Simulation summary

DFT (PBEsol) predicts that the Li-In compound LiIn (space group Pm-3m) has a unit-cell volume (2 atoms) of 37.13 Å³. DFT (PBEsol) predicts that Rb₄K₄Se₃S (space group Pm) has a volume of the unit cell of 409.9 Å³ and a number of formula units Z of 1. DFT (r2SCAN) gives LiMg₂AlO₄ (lithium magnesium aluminum oxide) (space group Cmmm) a unit cell volume (Z = 2) of 139.2 Å³ and a volume per atom of 8.700 Å³. DFT-LDA gives AgAlS₂ (silver aluminum sulfide) (space group P3m1) a unit cell volume (Z = 1) of 69.46 Å³. DFT (r2SCAN) gives TbRh2P2 (space group P4/nmm) a unit cell volume of 159.1 Å³ and a number of formula units Z of 2. SG4 gives Ba₄Sb₂O (space group I4mm) a unit cell volume of 491.8 Å³ and a number of atoms in the cell of 14. MACE-MPA-0 (machine-learned potential) gives the Hf-Ta-W-Cr compound Hf₂TaWCr₈ (space group P-4m2) a unit cell volume of 171.9 Å³ and a number of formula units Z of 1. DFT (r2SCAN) predicts that LiCa₄B₃N₆ (space group Im-3m) has a volume of the unit cell (28 atoms) of 355.7 Å³ and a volume per atom of 12.70 Å³. r²SCAN+rVV10 predicts that TlVMo3S8 (space group R-3m) has a unit-cell volume (hexagonal axes, 78 atoms) of 1707 Å³ and a volume per atom of 21.89 Å³. AM05 gives the Ba-Mg-La-Mn compound BaMg₂LaMn (space group P4/mmm) a unit-cell volume (5 atoms) of 145.1 Å³. rSCAN gives K₂Li₄BiAs (potassium lithium bismuth arsenide) (space group Pmm2) a unit cell volume of 211.8 Å³ and a number of formula units Z of 1. DFT (PBEsol) predicts that Hf2TiN3 (space group Immm) has a unit-cell volume (Z = 2) of 129.0 Å³. DFT (r2SCAN) gives Mg₂Rh₃P₃ (magnesium rhodium phosphide) (space group Immm) a volume of the conventional unit cell of 495.0 Å³ and a number of formula units Z of 4. PET-OMAD-S (machine-learned potential) gives Ba3Ti2S7 (space group I4/mmm) a unit-cell volume (24 atoms) of 562.2 Å³. DFT (PBEsol) predicts that NaLiSeO4 (space group I-4) has a cell volume (14 atoms) of 210.0 Å³. SG4 gives the Ba-Au-In compound BaAuIn (space group P-6m2) a cell volume (3 atoms) of 89.07 Å³ and a volume per atom of 29.69 Å³.